First-principles data

HSE06 predicts that Al at a substitutional site complexed with a native C interstitial in carbon (Fd-3m) (remark: the host may rearrange around Al_C–C_i(-3)) has a (-2/-3) charge transition level above the VBM of 4.72 eV and a (-2/-3) charge transition level below the CBM of 0.58 eV.
r2SCAN with HSE06 band edges gives a H interstitial in double perovskite La2MgO6Pt a (+1/-1) charge transition level above the VBM of 2.38 eV and a (+1/-1) charge transition level below the CBM of 1.52 eV.
r2SCAN with HSE06 band edges gives an Al-site vacancy in Ag2AlBS4 (I-4) a (-2/-3) charge transition level above the VBM of 1.80 eV and a (-2/-3) charge transition level below the CBM of 1.43 eV.
DD-RSH-CAM gives S on Cd's site in CdZn2S3 (Cc) a (-1/-2) charge transition level above the VBM of 2.56 eV and a (-1/-2) charge transition level below the CBM of 0.91 eV.